{"compound": "BaSrAlTaO6", "space_group": "F-43m, cubic", "method": "vdW-DF-C09", "bulk elastic modulus [GPa]": 178}
{"compound": "Sb2AsS2", "space_group": "C2/m, monoclinic", "system": "Cl replacing S, Wyckoff position 4i (0.2, 0, 0.74)", "method": "HSE", "remark": "further charges may be stable", "E(+/0) - E_VBM [eV]": 0.64, "E_CBM - E(+/0) [eV]": 0.00}
{"compound": "Ga4NP2Sb", "space_group": "P3m1, trigonal", "method": "MACE-MPA-0 (machine-learned potential)", "atomic volume [Å^3/atom]": 20.4}
{"compound": "FePt2Ni2", "space_group": "R3m", "system": "(11-20) surface, 6.6 Å film", "method": "r2SCAN+rVV10", "total magnetic moment per atom [μ_B/atom]": 1.15}
{"compound": "AgNbS4", "space_group": "P1, triclinic", "method": "r²SCAN", "conduction-band density-of-states effective mass [m₀]": 6.1, "effective density of states for electrons at T = 300 K [cm⁻³]": 3.8e+20, "energy separation to the next conduction band [eV]": 0.07, "hole effective mass m_h* [m₀]": 1.5, "m_h* (DOS) [m₀]": 2.8, "300 K effective density of valence-band states N_V [cm⁻³]": 1.2e+20}
{"compound": "TiCr5", "space_group": "Cmmm, orthorhombic", "method": "r²SCAN", "imaginary part of the dielectric constant due to interband transitions at 0.5 eV": 21, "imaginary part of the dielectric constant due to interband transitions at 0.75 eV": 12, "imaginary part of the dielectric constant due to interband transitions at 1 eV": 16, "imaginary part of the dielectric constant due to interband transitions at 1.25 eV": 24, "imaginary part of the dielectric constant due to interband transitions at 1.5 eV": 28, "imaginary part of the dielectric constant due to interband transitions at 2 eV": 26}
{"compound": "Nb4SiC2As", "space_group": "P-6m2", "method": "r²SCAN", "wavelength of the reflectance dip [nm]": 410, "dip reflectance [%]": 47}
{"compound": "RbBaAs", "space_group": "P-62m", "method": "r²SCAN", "frequency of the lowest Γ-point optical mode (negative values denote imaginary frequencies) [cm-1]": -29.19}
{"compound": "K3CrO4", "space_group": "Fmm2", "method": "r2SCAN+U and HSE06", "max. longitudinal piezo coefficient e [C m⁻²]": 0.45, "effective d_33 along the optimum direction [pC/N]": 9.4, "maximum shear piezoelectric coefficient d [pC/N]": 18.2, "hydrostatic charge coefficient d_h (absolute value) [pC/N]": 11.8, "highest longitudinal piezoelectric coefficient g [mV m/N]": 132, "max. thickness-mode k² [%]": 5.4}
{"compound": "Ba3ScPu2O9", "space_group": "P-3m1", "method": "HSE", "calculated E_g (direct) [eV]": 2.79}
{"compound": "L10 CoPt", "space_group": "P4/mmm, tetragonal", "system": "Sb replacing Co, 1 in every 16 substituted", "method": "r2SCAN+rVV10", "remark": "doubtful: it includes the strain energy of another functional's geometry", "substitution energy E_sub [eV]": 0.05}
{"compound": "LiCmW2O8", "space_group": "P-1, triclinic", "method": "HSE", "calculated band gap [eV]": 4.64}